Calculated properties

NbTiMo4 (#35) / PBEsol / unit cell volume (Z = 2): 188.0 Å³ / volume per atom: 15.67 Å³
copper gallium diselenide (#156) / r2SCAN / unit cell volume (4 atoms): 88.43 Å³
ScTiHfN (#164) / PBEsol / unit cell volume: 124.8 Å³ / number of formula units Z: 2 / volume per atom: 15.60 Å³
Pb2MgSnS4 (#25) / PBEsol / unit cell volume (8 atoms): 185.9 Å³